Simulation summary

## Ga2AlAs3 in I-4m2, +2.25% uniaxial strain along [100], other dimensions held
PBE0 results
calculated minimum direct band gap: 2.035 eV

## NaCl-type RbI
GW (G0W0 from PBE) results
calculated minimum direct band gap: 6.146 eV
experiment: band gap = 6.3 eV (NaCl structure)

## Sn$_3$S$_5$Se in P3m1, no. 156, ε$_{biax}$ = -2.25% in the (0001) plane, all other strains zero
HSE06@PBE results
calculated minimum direct band gap: 1.923 eV

## zinc-blende Si$_{0.5}$Ge$_{0.5}$ in F$\bar{4}$3m, no. 216, ε$_{biax}$ = -1.5% in the (001) plane, all other strains zero
r2SCAN results
calculated minimum direct band gap: 2.418 eV

## BaMgFeH6 in F-43m
HSE06 results
calculated minimum direct band gap: 3.113 eV

## B$_3$N$_2$P in I$\bar{4}$m2, no. 119, (100) biaxial strain, ε = -2%
HSE06@PBE results
calculated minimum direct band gap: 2.201 eV

## CsLiSnN$_2$ in P$\bar{4}$m2, no. 115, (001) biaxial strain, ε = +0.5%
PBE0@PBE results
calculated minimum direct band gap: 2.463 eV

## ordered Mg$_{0.75}$Zn$_{0.25}$O in Cmmm, no. 65
WC results
calculated minimum direct band gap: 3.375 eV

## NaCl-type BaTe, (001) biaxial strain, ε = -2%
HSEsol results
calculated minimum direct band gap: 2.465 eV

## SnSi$_5$ in I$\bar{4}$m2, no. 119
GW (G0W0 from PBE) results
calculated minimum direct band gap: 0.807 eV

## AlBNP in R3m, +1.5% shear strain between [1-100] and [0001]
r2SCAN+D3(BJ) results
calculated minimum direct band gap: 2.098 eV

## CdZnO2 in P-4m2
HSE06 results
calculated minimum direct band gap: 1.450 eV